Experimental results

formula, source, cell volume
"K2S2O6 (K1_1 type, P321, 30 atoms per cell)", measured, "522 Å³, or 17.40 Å³ per atom"